First-principles data

We ran r2SCAN+rVV10 on KTl2ReCl8 (potassium thallium rhenium chloride) [P2/m, #10] and found that its energy of formation is -1.21 eV/atom.
When Hf2CI2 [P-3c1, #165] is calculated with r2SCAN+rVV10, the barrier to sliding is 0.15 meV/Å² and the barrier to sliding, at the harder gap if there are two is 0.15 meV/Å².
We ran r²SCAN on Rb2O8IBr [I-4m2] and found that its volume is 19.1 Å³/atom.
We ran r2SCAN+U on kosmochlor (CrNaSi2O6) (remark: the magnetic order is undecided) and found that its magnetisation is 0.33 T and its lead of parallel spins over the best other order is 0.0 meV per magnetic atom.
We ran r²SCAN on Ca6VO8 (calcium vanadium oxide) [Fm-3m, #225] (remark: the magnetic order is undecided) and found that its net moment is 0.00 μB/atom.
When AgB2PO6 [C2/c, #15] is calculated with r2SCAN+rVV10, the elastic constant (C11) is 42.6 GPa, the elastic constant (C12) is 29.9 GPa, the elastic constant (C13) is 19.9 GPa, the elastic constant (C22) is 92.8 GPa, the elastic constant (C23) is 49.0 GPa and the elastic constant (C33) is 159 GPa.
We ran HSE06 on K2PuSe3 (potassium plutonium selenide) [C2/m, #12] and found that its theoretical least direct gap is 1.45 eV.
When LaMgRu intermetallic [Cmce, #64] is calculated with r²SCAN, the absorption of a small sphere in water (400 to 700 nm) is 14 μm²/μm³ and the absorption of a small sphere in water (700 to 1350 nm) is 5.9 μm²/μm³.
When C12H10O4 [P-1, #2] is calculated with r2SCAN+rVV10 shifted to the HSE06 gap, the refractive index at long wavelengths is 1.87, the electronic permittivity is 3.48, the refractive index at 589 nm is 1.97, the birefringence at long wavelengths is 0.597, the birefringence at 589 nm is 0.759 and the Abbe number is 9.2.
We ran r2SCAN+rVV10 on InAgGeS4 [I-4, #82] (300 K) and found that its lattice thermal conductivity within one 100 nm grain (a) is 1.2 W/(m K), its lattice thermal conductivity within one 100 nm grain (b) is 1.2 W/(m K) and its lattice thermal conductivity within one 100 nm grain (c) is 1.4 W/(m K).
We ran HSE06 on TaK2Br2Cl4 [C2/m, #12] and found that its sizes of the largest moments within atomic spheres (Ta) is 0.55 μB.
We ran r²SCAN on Ni4Rh5 intermetallic [I4/mmm, #139] and found that its interband ε2 (0.5 eV) is 169, its interband ε2 (0.75 eV) is 94, its interband ε2 (1 eV) is 65, its interband ε2 (1.25 eV) is 53, its interband ε2 (1.5 eV) is 42 and its interband ε2 (2 eV) is 27.
We ran r2SCAN+rVV10 with HSE06 band edges on WO3(001) [P4/nmm] deposited on SiGe(110) [F-43m] and found that its valence offset (film less substrate) is -2.27 eV and its conduction offset (film less substrate) is -1.61 eV.
When Ce2SiCl2 [R-3m, #166] is calculated with r2SCAN+rVV10, the net moment is 0.00 μB/atom.
When Fe4Co4Ni5 [I4/m] is calculated with r²SCAN, the nearest neighbours (Fe–Ni) is 2.44 Å, the nearest neighbours (Co–Co) is 2.45 Å and the nearest neighbours (Ni–Ni) is 2.46 Å.
We ran GGA-PBEsol on BaCaMn4As4 (barium calcium manganese arsenide) [Pm, #6] ((001) plane strained biaxially by +2%, remaining dimensions unchanged) and found that its net moment is 0.02 μB/atom.
We ran r²SCAN on Li4CuTaO6 [C2] and found that its Neel temperature is 39 K, its mean field temperature is 50 K, its Curie Weiss temperature is 14 K, its magnon bandwidth is 17 meV, its fastest magnon speed is 4.7 km/s and its slowest magnon speed is 2.4 km/s.
We ran r2SCAN+rVV10 on Sr6Ge2NF [Fm-3m, #225] and found that its energy above hull is 5 meV/atom, its cohesive energy is 3.79 eV/atom and its density is 4.44 g/cm³.
When the (101) surface of CaFeO2 [P-421m] is calculated with r2SCAN+U+rVV10, the surface ionization energy is 4.77 eV.
We ran HSE06 on Cu replacing Ga in wurtzite gallium(III) arsenide [P63mc, #186] (1 of 18 replaced) and found that its theoretical widest gap near the Fermi level is 1.113 eV and its theoretical gap between filled and empty levels is 0.000 eV. When undoped GaAs (phase not stated) is measured, the band gap is 1.4 eV (direct, absorption edge).
We ran r2SCAN+rVV10 shifted to the HSE06 gap on AgYBaSeS2 [Cmcm, #63] and found that its theoretical onset above band gap is 0.69 eV, its onset of direct absorption at 10 per μm is 3.87 eV, its direct absorption at 589 nm is 0.00 per μm and its efficiency of an ideal solar cell 0.5 μm thick by direct absorption is 6.4 %.
We ran r²SCAN on Re3HS4 [C2/m] and found that its electrons per atom (filled shells, Re 5d) is 5.5, its band centre from the valence band top (filled shells, Re 5d) is -3.16 eV, its electrons per atom (filled shells, H 1s) is 1.2, its band centre from the valence band top (filled shells, H 1s) is -4.83 eV, its electrons per atom (filled shells, S 3p) is 4.4 and its band centre from the valence band top (filled shells, S 3p) is -3.18 eV.
We ran r²SCAN on Ca2AgN [Cmcm] and found that its bulk modulus is 55 GPa.
We ran r²SCAN on Ni5SnS (nickel tin sulfide) [P4/mmm, #123] and found that its field gradient Vzz (Sn) is -1.14 ×10²¹ V/m², its field gradient's asymmetry (Sn) is 0.00, its field gradient Vzz (S) is 2.99 ×10²¹ V/m², its field gradient's asymmetry (S) is 0.00, its quadrupole coupling size (S) is 5.01 MHz and its highest NQR line (S) is 2.51 MHz.